[r2SCAN+rVV10] Cs2Ni3S4 in No. 69: unit cell volume (36 atoms) = 847.8 Å³
[optPBE-vdW] LaIrGe in No. 187: unit cell volume (3 atoms) = 68.30 Å³
[r2SCAN] GeZrO4 in No. 65: unit cell volume = 133.8 Å³, number of atoms in the cell = 12, volume per atom = 11.15 Å³
[PBE+D3(BJ)] NbReSSe3 in P3m1: unit cell volume = 117.2 Å³, number of formula units Z = 1